We ran r²SCAN on Nb2W4Mo3 (P-3m1) and found that its cell volume V is 146.2 Å³, its number of atoms in the cell is 9 and its volume per atom is 16.25 Å³.
We ran MACE-MPA-0 (machine-learned potential) on SrCd2Si2 (P-3m1) and found that its cell volume V (Z = 1) is 131.7 Å³.
When ordered Ge0.5Si0.5C (I-42d) is calculated with PBE+D3(BJ), the cell volume V (16 atoms) is 177.5 Å³ and the volume per atom is 11.09 Å³.
We ran GGA-PBE on LaPd2P2 (I4/mmm) and found that its cell volume V (Z = 2) is 177.9 Å³.
When Co2AsS3 (P2_1) is calculated with r²SCAN, the cell volume V is 170.6 Å³ and the number of atoms in the cell is 12.
We ran EAM (force field) on TiPt4Al (F-43m) and found that its cell volume V is 392.2 Å³, its number of formula units Z is 4 and its volume per atom is 16.34 Å³.
We ran SevenNet-l3i5 (machine-learned potential) on wolframite-type GaTaO4 and found that its cell volume V (12 atoms) is 131.9 Å³.
When NaInO2 (R-3m) is calculated with AM05, the cell volume V (hexagonal axes) is 150.5 Å³, the number of atoms in the cell is 12 and the volume per atom is 12.54 Å³.